With DFT-PBEsol, we obtain for PtPdMg$_{2}$Sr$_{2}$Si$_{4}$ (C222) a unit-cell volume of 382.0 Å³ and a number of formula units Z of 2.
Calculations on Mo$_{2}$S$_{3}$ (P2$_{1}$/m) with r2SCAN+D4 yield a unit-cell volume (Z = 2) of 164.8 Å³ and a volume per atom of 16.48 Å³.
Calculations on AlMgLi$_{2}$ (F$\bar{4}$3m) with DFT (r2SCAN) yield a unit-cell volume of 291.5 Å³ and a number of formula units Z of 4.
Calculations on Mg4VO5 (I4/m) with DFT (r2SCAN) (remark: not the ground state) yield a unit-cell volume (Z = 2) of 189.5 Å³.
Calculations on AlSc$_{2}$YN$_{4}$ (P2/m) with SevenNet-l3i5 (machine-learned potential) yield a unit-cell volume (Z = 1) of 94.62 Å³.
Calculations on NiYB$_{4}$ (Pbam) with DFT (r2SCAN) yield a unit-cell volume of 230.6 Å³ and a number of formula units Z of 4.
With DFT (r2SCAN), we obtain for NiPrSi (I4$_{1}$md) a unit-cell volume of 237.4 Å³ and a number of atoms in the cell of 12.
Calculations on MnTe (Fm$\bar{3}$m) with DFT-PBEsol (remark: not the ground state) yield a unit-cell volume (8 atoms) of 174.7 Å³.